Computed values

Calculations on Ni4AgZn5 (P4/mmm, No. 123) with DFT-r2SCAN yield a reflectance (450 nm) of 41 %, a reflectance (550 nm) of 55 %, a reflectance (633 nm) of 64 % and a reflectance (650 nm) of 65 %.

Calculations on AuGe (Fddd, No. 70) with DFT-r2SCAN yield a reflectance (450 nm) of 77 %, a reflectance (550 nm) of 78 %, a reflectance (633 nm) of 78 % and a reflectance (650 nm) of 79 %.

With DFT-r2SCAN, we obtain for Y3Ir2PtZn3 (P-62m, No. 189) a reflectance (450 nm) of 51 %, a reflectance (550 nm) of 53 %, a reflectance (633 nm) of 63 % and a reflectance (650 nm) of 64 %.

With DFT-r2SCAN, we obtain for MgIn3Ga3 (R-3, No. 148) a reflectance (450 nm) of 90 %, a reflectance (550 nm) of 90 %, a reflectance (633 nm) of 90 % and a reflectance (650 nm) of 89 %.

Calculations on Ti8In (I4/mmm) with DFT-r2SCAN yield a reflectance (450 nm) of 50 %, a reflectance (550 nm) of 56 %, a reflectance (633 nm) of 58 % and a reflectance (650 nm) of 59 %.

With DFT-r2SCAN, we obtain for Y2RhAs (Amm2, No. 38) a reflectance (450 nm) of 47 %, a reflectance (550 nm) of 46 %, a reflectance (633 nm) of 46 % and a reflectance (650 nm) of 46 %.

With DFT-r2SCAN, we obtain for Pd2PtAgB (P4/mmm, No. 123) a reflectance (450 nm) of 58 %, a reflectance (550 nm) of 67 %, a reflectance (633 nm) of 65 % and a reflectance (650 nm) of 65 %.

With DFT-r2SCAN, we obtain for Zr2Rh5In (Pbam) a reflectance (450 nm) of 57 %, a reflectance (550 nm) of 56 %, a reflectance (633 nm) of 55 % and a reflectance (650 nm) of 55 %.

With DFT-r2SCAN, we obtain for Ca2AgZn6 (Fm-3m, No. 225) a reflectance (450 nm) of 74 %, a reflectance (550 nm) of 81 %, a reflectance (633 nm) of 83 % and a reflectance (650 nm) of 83 %.

With DFT-r2SCAN, we obtain for MgZr2Zn6 (P6/mmm, No. 191) a reflectance (450 nm) of 53 %, a reflectance (550 nm) of 53 %, a reflectance (633 nm) of 55 % and a reflectance (650 nm) of 56 %.

Calculations on NiZn2Si2 (C2/m, No. 12) with DFT-r2SCAN yield a reflectance (450 nm) of 60 %, a reflectance (550 nm) of 60 %, a reflectance (633 nm) of 56 % and a reflectance (650 nm) of 56 %.

Calculations on Zr5Ru4Cu (P4/mmm, No. 123) with DFT-r2SCAN yield a reflectance (450 nm) of 45 %, a reflectance (550 nm) of 50 %, a reflectance (633 nm) of 54 % and a reflectance (650 nm) of 55 %.

Calculations on Sc4NiPd2Zn (R-3m) with DFT-r2SCAN yield a reflectance (450 nm) of 32 %, a reflectance (550 nm) of 37 %, a reflectance (633 nm) of 47 % and a reflectance (650 nm) of 49 %.

Calculations on ZrVFe (Imma) with DFT-r2SCAN yield a reflectance (450 nm) of 54 %, a reflectance (550 nm) of 60 %, a reflectance (633 nm) of 62 % and a reflectance (650 nm) of 63 %.

With DFT-r2SCAN, we obtain for Li2IrPtCd2In2 (P-4m2, No. 115) a reflectance (450 nm) of 41 %, a reflectance (550 nm) of 51 %, a reflectance (633 nm) of 66 % and a reflectance (650 nm) of 69 %.

Calculations on Sc2PdGa2 (C2/m) with DFT-r2SCAN yield a reflectance (450 nm) of 42 %, a reflectance (550 nm) of 50 %, a reflectance (633 nm) of 53 % and a reflectance (650 nm) of 54 %.

With DFT-r2SCAN, we obtain for YZrSi (P4/nmm, No. 129) a reflectance (450 nm) of 48 %, a reflectance (550 nm) of 50 %, a reflectance (633 nm) of 46 % and a reflectance (650 nm) of 45 %.

Calculations on Pd3In7 (Im-3m, No. 229) with DFT-r2SCAN yield a reflectance (450 nm) of 70 %, a reflectance (550 nm) of 68 %, a reflectance (633 nm) of 68 % and a reflectance (650 nm) of 68 %.

Calculations on MoPd2Pt (I4/mmm, No. 139) with DFT-r2SCAN yield a reflectance (450 nm) of 71 %, a reflectance (550 nm) of 66 %, a reflectance (633 nm) of 67 % and a reflectance (650 nm) of 66 %.

Calculations on Ca2Ag5Al4 (Fmmm) with DFT-r2SCAN yield a reflectance (450 nm) of 53 %, a reflectance (550 nm) of 61 %, a reflectance (633 nm) of 64 % and a reflectance (650 nm) of 66 %.

With DFT-r2SCAN, we obtain for SmMgPd (P-62m) a reflectance (450 nm) of 46 %, a reflectance (550 nm) of 62 %, a reflectance (633 nm) of 62 % and a reflectance (650 nm) of 63 %.

With DFT-r2SCAN, we obtain for Sc2IrPdIn4 (Amm2) a reflectance (450 nm) of 51 %, a reflectance (550 nm) of 50 %, a reflectance (633 nm) of 54 % and a reflectance (650 nm) of 56 %.

Calculations on CaNiBN (P4/nmm, No. 129) with DFT-r2SCAN yield a reflectance (450 nm) of 36 %, a reflectance (550 nm) of 45 %, a reflectance (633 nm) of 47 % and a reflectance (650 nm) of 46 %.

Calculations on Ba2Pd3AgIn4 (P-4m2, No. 115) with DFT-r2SCAN yield a reflectance (450 nm) of 45 %, a reflectance (550 nm) of 71 %, a reflectance (633 nm) of 70 % and a reflectance (650 nm) of 70 %.

Calculations on BaPdCu2 (R3m, No. 160) with DFT-r2SCAN yield a reflectance (450 nm) of 48 %, a reflectance (550 nm) of 45 %, a reflectance (633 nm) of 50 % and a reflectance (650 nm) of 52 %.

With r²SCAN+U, we obtain for Ra2AmWO6 (Fm-3m, No. 225) a reflectance (450 nm) of 10 %, a reflectance (550 nm) of 5 %, a reflectance (633 nm) of 1 % and a reflectance (650 nm) of 0.0 %.

Calculations on Mo2Ru6B (Fm-3m, No. 225) with DFT-r2SCAN yield a reflectance (450 nm) of 65 %, a reflectance (550 nm) of 67 %, a reflectance (633 nm) of 71 % and a reflectance (650 nm) of 71 %.

With DFT-r2SCAN, we obtain for SrRh6SiSb3 (P-6m2) a reflectance (450 nm) of 53 %, a reflectance (550 nm) of 50 %, a reflectance (633 nm) of 51 % and a reflectance (650 nm) of 51 %.

Calculations on Ba3Mg4Ag4 (Immm, No. 71) with DFT-r2SCAN yield a reflectance (450 nm) of 62 %, a reflectance (550 nm) of 63 %, a reflectance (633 nm) of 66 % and a reflectance (650 nm) of 67 %.

With DFT-r2SCAN, we obtain for BaPtCuAl5 (Imm2, No. 44) a reflectance (450 nm) of 59 %, a reflectance (550 nm) of 57 %, a reflectance (633 nm) of 53 % and a reflectance (650 nm) of 53 %.

With DFT-r2SCAN, we obtain for MgRh2B2 (Fddd, No. 70) a reflectance (450 nm) of 47 %, a reflectance (550 nm) of 48 %, a reflectance (633 nm) of 52 % and a reflectance (650 nm) of 51 %.

With DFT-r2SCAN, we obtain for BaCa2Ga2 (I4/mmm, No. 139) a reflectance (450 nm) of 48 %, a reflectance (550 nm) of 51 %, a reflectance (633 nm) of 55 % and a reflectance (650 nm) of 54 %.